We ran DFT (r2SCAN) on NbGa2Al (I-4m2) and found that its TCR at room temperature is 0.39 % per K, its electrical resistivity at 77 K is 2.2 μΩ cm, its electrical resistivity ρ at room temperature of a 8 nm wire oriented along the most favourable of the three axes is 80 μΩ cm, its current-weighted MFP at room temperature is 38 nm, its Drude scattering time τ at room temperature is 56 fs and its carrier thermal conductivity at room temperature according to the Wiedemann–Franz law is 34 W/(m K).
When LaPt5 (P6/mmm) is calculated with PBEsol with spin–orbit coupling, the TCR at room temperature is 0.35 % per K, the electrical resistivity at 77 K is 6.3 μΩ cm, the electrical resistivity ρ at room temperature of a 8 nm wire oriented along the most favourable of the three axes is 24 μΩ cm, the current-weighted MFP at room temperature is 4.3 nm, the Drude scattering time τ at room temperature is 9.4 fs and the carrier thermal conductivity at room temperature according to the Wiedemann–Franz law is 24 W/(m K).
When Y5SiS4 (I4/m) is calculated with DFT (r2SCAN), the TCR at room temperature is 0.37 % per K, the electrical resistivity at 77 K is 2.8 μΩ cm, the electrical resistivity ρ at room temperature of a 8 nm wire oriented along the most favourable of the three axes is 31 μΩ cm, the current-weighted MFP at room temperature is 8.1 nm, the Drude scattering time τ at room temperature is 9.9 fs and the carrier thermal conductivity at room temperature according to the Wiedemann–Franz law is 37 W/(m K).
When BaPtGe3 (I4mm) is calculated with DFT (r2SCAN), the TCR at room temperature is 0.36 % per K, the electrical resistivity at 77 K is 3.6 μΩ cm, the electrical resistivity ρ at room temperature of a 8 nm wire oriented along the most favourable of the three axes is 38 μΩ cm, the current-weighted MFP at room temperature is 9.2 nm, the Drude scattering time τ at room temperature is 11 fs and the carrier thermal conductivity at room temperature according to the Wiedemann–Franz law is 35 W/(m K).
When Ni2Ga3 (P-3m1) is calculated with DFT (r2SCAN), the TCR at room temperature is 0.37 % per K, the electrical resistivity at 77 K is 0.95 μΩ cm, the electrical resistivity ρ at room temperature of a 8 nm wire oriented along the most favourable of the three axes is 19 μΩ cm, the current-weighted MFP at room temperature is 21 nm, the Drude scattering time τ at room temperature is 23 fs and the carrier thermal conductivity at room temperature according to the Wiedemann–Franz law is 110 W/(m K).
When YSc4Pd5 (P4/mmm) is calculated with DFT (r2SCAN), the TCR at room temperature is 0.35 % per K, the electrical resistivity at 77 K is 2.7 μΩ cm, the electrical resistivity ρ at room temperature of a 8 nm wire oriented along the most favourable of the three axes is 16 μΩ cm, the current-weighted MFP at room temperature is 8.0 nm, the Drude scattering time τ at room temperature is 12 fs and the carrier thermal conductivity at room temperature according to the Wiedemann–Franz law is 53 W/(m K).
When Y2Pt2In (P4/mbm) is calculated with DFT (r2SCAN), the TCR at room temperature is 0.34 % per K, the electrical resistivity at 77 K is 7.1 μΩ cm, the electrical resistivity ρ at room temperature of a 8 nm wire oriented along the most favourable of the three axes is 41 μΩ cm, the current-weighted MFP at room temperature is 5.0 nm, the Drude scattering time τ at room temperature is 7.6 fs and the carrier thermal conductivity at room temperature according to the Wiedemann–Franz law is 21 W/(m K).
When Ti3TaC4 (Pm-3m) is calculated with PBEsol with spin–orbit coupling, the TCR at room temperature is 0.51 % per K, the electrical resistivity at 77 K is 0.84 μΩ cm, the electrical resistivity ρ at room temperature of a 8 nm wire oriented along the most favourable of the three axes is 21 μΩ cm, the current-weighted MFP at room temperature is 9.7 nm, the Drude scattering time τ at room temperature is 14 fs and the carrier thermal conductivity at room temperature according to the Wiedemann–Franz law is 52 W/(m K).
When SrRh2P2 (I4/mmm) is calculated with DFT (r2SCAN), the TCR at room temperature is 0.37 % per K, the electrical resistivity at 77 K is 5.8 μΩ cm, the electrical resistivity ρ at room temperature of a 8 nm wire oriented along the most favourable of the three axes is 45 μΩ cm, the current-weighted MFP at room temperature is 4.0 nm, the Drude scattering time τ at room temperature is 6.9 fs and the carrier thermal conductivity at room temperature according to the Wiedemann–Franz law is 20 W/(m K).
When Y5P4S (I4/m) is calculated with DFT (r2SCAN), the TCR at room temperature is 0.39 % per K, the electrical resistivity at 77 K is 1.6 μΩ cm, the electrical resistivity ρ at room temperature of a 8 nm wire oriented along the most favourable of the three axes is 38 μΩ cm, the current-weighted MFP at room temperature is 19 nm, the Drude scattering time τ at room temperature is 23 fs and the carrier thermal conductivity at room temperature according to the Wiedemann–Franz law is 46 W/(m K).
When CaPdAl (Pbcm) is calculated with DFT (r2SCAN), the TCR at room temperature is 0.37 % per K, the electrical resistivity at 77 K is 2.9 μΩ cm, the electrical resistivity ρ at room temperature of a 8 nm wire oriented along the most favourable of the three axes is 23 μΩ cm, the current-weighted MFP at room temperature is 12 nm, the Drude scattering time τ at room temperature is 18 fs and the carrier thermal conductivity at room temperature according to the Wiedemann–Franz law is 38 W/(m K).
When W7Mo (Im-3m) is calculated with DFT (r2SCAN), the TCR at room temperature is 0.37 % per K, the electrical resistivity at 77 K is 0.67 μΩ cm, the electrical resistivity ρ at room temperature of a 8 nm wire oriented along the most favourable of the three axes is 17 μΩ cm, the current-weighted MFP at room temperature is 17 nm, the Drude scattering time τ at room temperature is 17 fs and the carrier thermal conductivity at room temperature according to the Wiedemann–Franz law is 140 W/(m K).
When iridium ditelluride (P-3m1) is calculated with PBEsol with spin–orbit coupling, the TCR at room temperature is 0.35 % per K, the electrical resistivity at 77 K is 7.3 μΩ cm, the electrical resistivity ρ at room temperature of a 8 nm wire oriented along the most favourable of the three axes is 47 μΩ cm, the current-weighted MFP at room temperature is 4.4 nm, the Drude scattering time τ at room temperature is 6.3 fs and the carrier thermal conductivity at room temperature according to the Wiedemann–Franz law is 20 W/(m K).
We ran DFT (r2SCAN) on YNi4Al (Cmmm) and found that its TCR at room temperature is 0.37 % per K, its electrical resistivity at 77 K is 1.8 μΩ cm, its electrical resistivity ρ at room temperature of a 8 nm wire oriented along the most favourable of the three axes is 28 μΩ cm, its current-weighted MFP at room temperature is 11 nm, its Drude scattering time τ at room temperature is 24 fs and its carrier thermal conductivity at room temperature according to the Wiedemann–Franz law is 56 W/(m K).
When CaRu2P2 (I4/mmm) is calculated with DFT (r2SCAN), the TCR at room temperature is 0.38 % per K, the electrical resistivity at 77 K is 2.8 μΩ cm, the electrical resistivity ρ at room temperature of a 8 nm wire oriented along the most favourable of the three axes is 33 μΩ cm, the current-weighted MFP at room temperature is 10 nm, the Drude scattering time τ at room temperature is 14 fs and the carrier thermal conductivity at room temperature according to the Wiedemann–Franz law is 38 W/(m K).
When half-Heusler MgCuBi (F-43m) is calculated with DFT (r2SCAN), the TCR at room temperature is 0.35 % per K, the electrical resistivity at 77 K is 3.4 μΩ cm, the electrical resistivity ρ at room temperature of a 8 nm wire oriented along the most favourable of the three axes is 53 μΩ cm, the current-weighted MFP at room temperature is 21 nm, the Drude scattering time τ at room temperature is 25 fs and the carrier thermal conductivity at room temperature according to the Wiedemann–Franz law is 41 W/(m K).
When HfZrAl4 (F-43m) is calculated with DFT (r2SCAN), the TCR at room temperature is 0.38 % per K, the electrical resistivity at 77 K is 3.9 μΩ cm, the electrical resistivity ρ at room temperature of a 8 nm wire oriented along the most favourable of the three axes is 120 μΩ cm, the current-weighted MFP at room temperature is 32 nm, the Drude scattering time τ at room temperature is 62 fs and the carrier thermal conductivity at room temperature according to the Wiedemann–Franz law is 24 W/(m K).